{"formula": "quartz (SiO₂)", "sg": "P3₂21", "xc": "LDA", "E − E(P41212) [meV per atom]": -11.75}